First-principles data

[PET-OMat-S (machine-learned potential)] cubic MgTiFe4 intermetallic in F-43m (remark: without LO-TO splitting): ω_max(Γ) = 363 cm^-1
[r²SCAN with HSE06 band edges] rhombohedral Ag3BO3 in R-3c, V_B, in equilibrium with the phases into which the crystal would decompose: formation energy for E_F in the middle of the band gap = 2.71 eV
[r²SCAN+rVV10] tetragonal ordered Mg0.5Hg0.5Te in I-42d, at 300 K: third-order force as a percentage of the second-order force for classical thermal displacements = 26, percentage of the inverse lifetime of heat-carrying phonons due to four-phonon collisions = 34, wave-like tunneling share of κ_L in percent = 13
[r²SCAN+rVV10] triclinic VS2Br2 in P-1: average vanadium spin moment with its induced spin polarisation included = 1 μ_B
[r2SCAN] orthorhombic scandium chromium germanide (ScCr6Ge6) in Amm2: ρλ product along the least favorable axis = 94.8 ×10⁻¹⁶ Ω m²
[HSE06] trigonal GaB2N2P in P3m1: calculated lowest direct bandgap = 1.320 eV
[r2SCAN] monoclinic strontium uranium zirconium nitride (Sr3UZr2N6) in C2/m: square root of the per-axis mean-square displacement (MSD) of Sr at 0 K = 0.037 Å, square root of the per-axis mean-square displacement (MSD) of U at 0 K = 0.024 Å, square root of the per-axis mean-square displacement (MSD) of Zr at 0 K = 0.034 Å, square root of the per-axis mean-square displacement (MSD) of N at 0 K = 0.057 Å
[r2SCAN] monoclinic strontium palladium antimonide (Sr2Pd6Sb) in C2/m: optical reflectivity R at 450 nm = 47 %, optical reflectivity R at 550 nm = 50 %, optical reflectivity R at 633 nm = 54 %, optical reflectivity R at 650 nm = 54 %
[r2SCAN] orthorhombic Rb2Pt(CN)4 in Imma: shear modulus = 6 GPa, tensile modulus = 16 GPa
[r2SCAN] HoCr2Al20 in Fd-3m: cell volume per atom = 16.0 Å³/atom
[r2SCAN] orthorhombic GdCu2 intermetallic in Imma: absolute value of the nuclear quadrupole coupling constant of copper = 18.9 MHz, position of the highest-frequency peak in the copper NQR spectrum = 9.46 MHz
[HSE06] monoclinic C2H10As2N2O4 in C2/c: electronic contribution to the dielectric constant = 2.78, optical refractive index = 1.67, birefringence δ = 0.098, normal-incidence reflectivity from ε_∞ = 0.062, high-frequency polarizability α_∞ = 17.1 Å³ per formula unit
[r2SCAN] monoclinic La3NiPd2 intermetallic in P2_1/m: hyperbolic bandwidth = 0.00 eV, average interband contribution to Im(ε) in the 800–2500 nm range = 34
[r2SCAN] PbReO4Cl in Pmn21: Raman shift of the strongest line = 1005 cm^-1, percent of the area under the Raman spectrum due to the strongest band = 20, Raman scattering efficiency of the most intense mode = 400 ×10⁻⁹ per cm per sr, total Raman scattering efficiency S = 2000 ×10⁻⁹ per cm per sr, isotropic average of the electronic dielectric tensor = 4.10
[LDA] MoNi2 intermetallic, (001) film, about 11 Å thick, with Co for the outermost Ni: net magnetic moment μ = 0.23 μ_B/atom
[r²SCAN+rVV10 with HSE06 band edges] monoclinic gallium telluride (Ga2Te3) in Cc, Te_Ga, site 4a at 0.03 0.25 0.5: number of unpaired spins in charge state +1 = 0.00, number of unpaired spins in charge state 0 = 1, number of unpaired spins in charge state -1 = 0.00, number of unpaired spins in charge state -2 = 1, number of unpaired spins in charge state -3 = 0.00
[LAK] monoclinic ordered Ta0.5Nb0.5P in Pc: enthalpy of formation = -0.98 eV per atom
[r2SCAN] Tl3Mg2SbS6 in C2/m: effective mass of electrons = 0.54 m_e
[r2SCAN] tetragonal VGeSi in P4/nmm: shear modulus = 117 GPa, tensile modulus = 274 GPa
[r²SCAN+rVV10] AuSn(0001)/RbO(011) stack (remark: this method failed a lab check: work of separation): ideal work of separation (W_sep) = 0.51 J m-2
[PBEsol] BaCdBiCl in P4/nmm: cell volume per atom = 29.9 Å³/atom
[r2SCAN] tetragonal Sc3TaRh4 intermetallic in P4/mmm: ρλ product along the least favorable axis = 14.9 ×10⁻¹⁶ Ω m²
[r2SCAN] MgCu4Si2 in R-3m: imaginary part of the interband dielectric function at 0.5 eV = 21, imaginary part of the interband dielectric function at 0.75 eV = 7.8, imaginary part of the interband dielectric function at 1 eV = 6.5, imaginary part of the interband dielectric function at 1.25 eV = 5.9, imaginary part of the interband dielectric function at 1.5 eV = 7.2, imaginary part of the interband dielectric function at 2 eV = 15
[r2SCAN] SrCuZn2 in R3m: real dielectric function ε_1(633 nm) = -8.5, imaginary part of the dielectric function at 633 nm = 8.7
[HSE06] Tl2PdI2Br2 in Pmm2: calculated E_gap = 1.31 eV
[r²SCAN+rVV10] CuGa5Te8 in P-42m, at 300 K: cutoff frequency for 50% of the phonon heat transport in 100 nm grains = 42 cm^-1, cutoff frequency for 90% of the phonon heat transport in 100 nm grains = 74 cm^-1
[r2SCAN] rhombohedral Pd2PtAg intermetallic in R3m: local magnetic moment on Pt = 0.26 μ_B
[r2SCAN] cubic barium niobium fluoride (BaNbF7) in Pa-3: E_hull = 0.0 meV/atom, crystal binding energy relative to isolated atoms = 5.38 eV per atom, theoretical density = 4.97 g/cm3
[PET-OMAD-S (machine-learned potential)] Zr4N3 in Cmmm: cell volume per atom = 13.5 Å³/atom
[r2SCAN] SmNiGa2 in Cmmm: average phonon frequency of the Sm atoms = 96 cm^-1, average phonon frequency of the Ni atoms = 185 cm^-1, average phonon frequency of the Ga atoms = 155 cm^-1
[r2SCAN] cubic Sr12Ag6In intermetallic in Im-3: unscreened free-carrier plasma energy ħω_p = 1.76 eV, lowest plasmon energy = 4.60 eV, transparency window width above the plasmon energy = 0.00 eV, localised surface plasmon Q factor (−ε_1/ε_2) for 633 nm light = 0.50, solar energy absorption of an opaque layer = 38 %, visible light transmittance of a 10 nm film = 42 %
[HSE12s] Ga3N2As in R32: calculated lowest direct bandgap = 2.711 eV, direction-averaged hole mass m_h (harmonic mean) = 1.554 m_e